Simulation summary

Compound, Space group, Theory, Calculated minimum direct energy gap [eV]
HgOsBr6, C2/c, HSE, 1.85